First-principles data

Cd3S2Se [I4/mmm, #139]
functional: PBE
unit cell volume (12 atoms): 262.1 Å³